Calculations on KScNiF6 in Imma with PBE+U yield a magnetic moment per formula unit of 0.00 μB.

Calculations on Mn4NaKO9 in C2/m, monoclinic with DFT-r2SCAN (remark: another spin order may be lower) yield a net magnetic moment of 12.0 μB/formula unit.

Calculations on VTa3C2 in P63/mmc, hexagonal with AM05 yield a total magnetic moment of 0.00 μB per formula unit.

Calculations on V3HfO9 in Cc, monoclinic with r2SCAN+U yield a total magnetic moment of 1.00 μB/formula unit.

Calculations on Mn6Cs2O7 in P42/mnm, tetragonal with PBE+U yield a magnetic moment of 0.00 μB/formula unit.

With DFT-r2SCAN, we obtain for Pd2Fe in P-3m1, trigonal a total spin moment per formula unit of 3.8 μB.

Calculations on ThSiS in I4/mmm with r2SCAN+rVV10 yield a magnetic moment of 0.00 μB/formula unit.

Calculations on BaAgSF in P4/nmm, tetragonal with DFT-r2SCAN yield a total spin moment of 0.00 μB per formula unit.